Computed values

Bi2PdCa (P4/nmm) by r2SCAN+rVV10 => real permittivity ε′ at 633 nm -12, optical dielectric constant (imaginary part, 633 nm) 8.6
Zn4RhY5 (P4/mmm) by DFT-r2SCAN => real permittivity ε′ at 633 nm -0.73, optical dielectric constant (imaginary part, 633 nm) 14
TiPt2Si (Cmcm) by DFT-r2SCAN => real permittivity ε′ at 633 nm 11, optical dielectric constant (imaginary part, 633 nm) 27
AlCu5Pd4 (P-1) by DFT-r2SCAN => real permittivity ε′ at 633 nm -10, optical dielectric constant (imaginary part, 633 nm) 19